PBEsol predicts that monoclinic ordered In$_{0.25}$Al$_{0.75}$N [Pm, No. 6] has a cell volume V of 93.83 Å³ and a number of atoms in the cell of 8.
r2SCAN gives orthorhombic InRbSe [Cmcm, No. 63] a unit-cell volume (12 atoms) of 406.0 Å³.
r2SCAN predicts that triclinic S$_{2}$Sb$_{5}$Se$_{5}$ [P1, No. 1] has a volume of the conventional unit cell of 748.6 Å³ and a number of formula units Z of 2.
r2SCAN predicts that monoclinic Ca$_{3}$F$_{2}$Nb$_{2}$O$_{8}$Ta$_{2}$ [P2$_{1}$/m, No. 11] has a cell volume (Z = 4) of 856.8 Å³.
vdW-DF-cx gives CrC6O6 [Pnma] a volume of the conventional unit cell of 834.6 Å³ and a number of atoms in the cell of 52.
EAM (force field) predicts that monoclinic CoFe$_{3}$Ni$_{5}$Pt [Pm, No. 6] has a volume of the conventional unit cell of 112.9 Å³ and a number of atoms in the cell of 10.
SOGGA gives Ti2Zr2BiSb [Cmcm] a unit cell volume of 497.8 Å³ and a number of formula units Z of 4.
r2SCAN gives orthorhombic Fe$_{3}$NiO$_{6}$ [Cmmm, No. 65] a volume of the conventional unit cell of 205.3 Å³ and a number of formula units Z of 2.
PET-MAD-S 1.6 (machine-learned potential) predicts that tetragonal FHgK [P4/nmm, No. 129] has a cell volume V (Z = 2) of 145.2 Å³.
r2SCAN+rVV10 gives hexagonal AsSr [P$\bar{6}$2m, No. 189] a conventional cell volume of 366.2 Å³, a number of atoms in the cell of 12 and a volume per atom of 30.52 Å³.
MACE-MPA-0 (machine-learned potential) predicts that CaSnSb2O8 [Cmmm] has a volume of the unit cell of 309.3 Å³, a number of atoms in the cell of 24 and a volume per atom of 12.89 Å³.
r2SCAN gives rhombohedral ordered In$_{0.5}$Ga$_{0.5}$O [R32, No. 155] a cell volume (hexagonal axes) of 355.7 Å³ and a number of atoms in the cell of 24.